DFT results

Formula & Symmetry & Case & Theory & Result \\
\hline
PtAg3 & Pm-3m & +2.4% shear strain between [001] and [110] & DFT-PBEsol & theoretical band gap 0.0 eV \\
LaTiN2 & P4/nmm & double counting: following, bands: pbesol, kelvin: 600 & PBEsol+DMFT at 600 K, paramagnetic & paramagnet's gap by DMFT 0.0 eV; mass enhancement by DMFT 1.05; electronic heat capacity coefficient γ by DMFT, per formula unit 2.7 mJ/(mol K²); paramagnet's largest lasting local moment along one axis by DMFT 0.08 μB; largest instantaneous local moment along one axis by DMFT 1.35 μB \\
potassium tetrathiovanadate & Pnma & T/K = 300 & r²SCAN+rVV10 & frequency below which heat is carried in 100 nm grains (50%) 42 cm-1; frequency below which heat is carried in 100 nm grains (90%) 118 cm-1 \\
Pu₂NBr₃ & C2/m & - & r²SCAN+rVV10 & electron effective mass 17.00 electron masses \\
ZnInGaTe2Se2 & P1 & at 300 K & r²SCAN+rVV10 & frequency below which heat is carried in 100 nm grains (50%) 39 cm-1; frequency below which heat is carried in 100 nm grains (90%) 71 cm-1 \\
LaIrGe(101) slab & I4₁md & half a layer of La termination above La and Ir & DFT-r2SCAN & work function 2.3 eV \\
Y5Pt & C2/m & - & DFT-r2SCAN & plasma frequency 2.68 eV; rms Fermi velocity 3.38 ×10⁵ m/s; resistivity times mean free path 24.9 ×10⁻¹⁶ Ω m²; lowest plasma frequency 2.38 eV; highest plasma frequency 3.12 eV; resistivity times mean free path along best axis 19.2 ×10⁻¹⁶ Ω m² \\
Zr₈Bi & I4/mmm & Biᵢ×, cell size N_atoms = 27 & HSE12 & density of states within about 0.4 eV of the Fermi level 0.688 states/eV per atom \\
LuIn2S4 & Imma & - & DFT-HSE06 & formation energy -1.1 eV per atom \\
P63mc CdSe(10-10) on R-3m Bi2Te2S(0001) & - & - & r²SCAN+rVV10 with HSE06 band edges & valence offset (film less substrate) -0.301 eV; conduction offset (film less substrate) 0.923 eV \\
La₅Mo₂O₁₂ & P1 & - & r²SCAN+U & formation energy -3.3 eV per atom \\
CsKGeBr4 & I4mm & - & r²SCAN+rVV10 shifted to the HSE06 gap & refractive index at long wavelengths 2.18; electronic permittivity 4.73; refractive index at 589 nm 2.30; birefringence at long wavelengths 0.348; birefringence at 589 nm 0.432; onset of direct absorption at 1 per μm 1.67 eV \\